Simulation summary

When Ag₂GeS₃ (Cmc2₁, no. 36) is calculated with r²SCAN+rVV10, harmonic, at constant volume, the CV(298 K) from r2SCAN harmonic phonons is 137.4 J/(mol K). When In₂PdY₃ (P3̄m1, no. 164) is calculated with PBEsol+DMFT, the electronic heat capacity coefficient is 11.376 mJ/(mol K²).